Simulation summary

* CaAl<sub>2</sub>B<sub>2</sub>O<sub>7</sub> in R32, rhombohedral: PBEsol min. optical phonon freq. at Γ (imag. as negative) 36.11 cm-1, relative permittivity ε<sub>r</sub> (electronic contribution, averaged over directions) 2.525, average κ<sub>L</sub> at 300 K 3.983 W/m-K, in-plane (⊥ c) lattice thermal conductivity at 300 K 4.306 W/m-K, c-axis component of the lattice thermal conductivity tensor at 300 K 3.338 W/m-K, directionally averaged lattice thermal conductivity at 300 K without isotope scattering 3.992 W/m-K
* zinc-blende BN, manganese atom occupying a boron lattice site: the study of a defect (r²SCAN, against HSE06's band edges) E<sub>form</sub> (mid-gap Fermi level, growth conditions favoring the defect) 5.68 eV
* C<sub>6</sub>H<sub>8</sub>O<sub>4</sub> in P-1, triclinic: r²SCAN+rVV10 rate of change of the band gap with pressure -113 meV/GPa, calculated band gap volume deformation potential 1.59 eV, calculated volume deformation potential of the minimum direct band gap 1.59 eV, bulk modulus B 14.1 GPa
* Sb<sub>2</sub>S in P-3m1, trigonal: r²SCAN+rVV10 5s-projected local density of states at the Fermi level per eV per antimony atom 0.005, 5p-projected local density of states at the Fermi level per eV per antimony atom 0.045, 3p-projected local density of states at the Fermi level per eV per sulfur atom 0.011
* NbCrB2 in Amm2: r2SCAN N(E<sub>F</sub>) 0.51 per eV per atom
* Ti2ZnN in R-3m, +0.8% uniaxial strain along [1-100]: PBEsol density of electronic states g(E) within roughly 0.2 eV on either side of the Fermi level 0.687 states/eV per atom, mean Fermi velocity ⟨v<sub>F</sub>⟩ 2.809 10⁵ m/s, strain energy 0.508 meV/atom, axial stress under uniaxial loading (tensile positive) 1.730 GPa
* KZr2N2Se2 in R-3m, (01-18) surface: r2SCAN specific surface energy 0.5 J m⁻²
* Y5Ni2Sb in I4/mcm: PBEsol atomic volume 24 A^3/atom
* TaRhIrAl in I-4m2, tetragonal: r2SCAN imaginary part of the interband dielectric function at 3 eV 25, imaginary part of the interband dielectric function at 5 eV 15
* Cs<sub>3</sub>NbO<sub>4</sub> in Imm2, orthorhombic, (001) biaxial strain, ε = -1.5%: PBEsol atomic volume 25 A^3/atom
* LiSc<sub>2</sub>RuO<sub>6</sub> in C2/m, monoclinic: HSE06 net magnetization 0.3 μB/atom
* SrPdSi<sub>3</sub> in I4mm, tetragonal, (100)-oriented surface, 8.5 Å slab: HSEsol (remark: doubtful: it includes the strain energy of another functional's geometry) specific surface energy 1.0 J m⁻²